{"formula": "Hf3As4", "sg": "I-43d", "xc": "r²SCAN", "heat of formation [eV atom⁻¹]": -0.91}
{"formula": "chromium rhodium nitride Cr2Rh2N", "sg": "R-3m, No. 166", "xc": "r²SCAN", "electronic density of states at the Fermi level N(EF) [per eV per atom]": 0.71}
{"formula": "MgPb2S2Se", "sg": "I4/mmm, No. 139", "case": "neutral Pb-site vacancy, 30-site supercell, all Δμ = 0 relative to the elemental phases", "xc": "GGA-PBEsol", "formation enthalpy [eV]": 2.23}
{"formula": "Li3Sc3ZrSe8", "sg": "R-3m", "xc": "r²SCAN", "volume [Å³ per atom]": 22.1}